Calculated properties

* Cu3KO2 in P2, #3: r2SCAN+rVV10 electron effective mass 1.18 m_e
* ordered Au3Ga0.5Al0.5 in I4/mmm, #139: r2SCAN absorption of a small sphere in water (400 to 700 nm) 22 μm²/μm³, absorption of a small sphere in water (700 to 1350 nm) 2.7 μm²/μm³
* ordered Cs0.5Rb0.5AtO3 in Pm, #6: r2SCAN nearest neighbours (At–O) 1.94 Å, nearest neighbours (Rb–O) 3.12 Å, nearest neighbours (Cs–O) 3.16 Å
* AlAu5Mg in P4/mmm, #123: r2SCAN states at the Fermi level 0.29 per eV per atom